First-principles data

Ti on Mg's site next to a vacancy of O in MgO in Fm-3m was studied in HSE06 (remark: another spin is within 0.1 eV), where its total magnetic moment in charge state +2 equals 0 μB.
Within HSE06, a complex of W on the Mo site and a Mo monovacancy in 2H-MoS2 in P63/mmc, no. 194 (remark: another spin is within 0.1 eV) is found to have a total magnetic moment in charge state 0 of 0 μB, a total magnetic moment in charge state -1 of 1 μB and a total magnetic moment in charge state -2 of 2 μB.
Within HSE06, a complex of a Zr monovacancy and a H interstitial in ordered Hf0.5Zr0.5O2 in Pc, no. 7 (an ordered alloy) (remark: the host may rearrange around v_Zr–H_i(+2); a lower state of v_Zr–H_i(+2) may be missing) is found to have a total magnetic moment in charge state +2 of 1 μB.
Si on La's site next to interstitial O in hexagonal La2O3 in P-3m1 was studied in HSE06, where its total magnetic moment in charge state +2 equals 1 μB, its total magnetic moment in charge state +1 equals 0 μB and its total magnetic moment in charge state -1 equals 0 μB.
Within HSE06, a complex of C on the As site and Si on the Ga site in cubic GaAs is found to have a total magnetic moment in charge state 0 of 0 μB.
A complex of substitutional N and a lattice vacancy in diamond (C) was studied in HSE06, where its total magnetic moment in charge state +1 equals 0 μB, its total magnetic moment in charge state 0 equals 1 μB, its total magnetic moment in charge state -1 equals 2 μB and its total magnetic moment in charge state -2 equals 1 μB.
Al on Ga's site next to Li on Ga's site in wurtzite GaN in P63mc was studied in HSE06, where its total magnetic moment in charge state 0 equals 2 μB, its total magnetic moment in charge state -1 equals 1 μB and its total magnetic moment in charge state -2 equals 0 μB.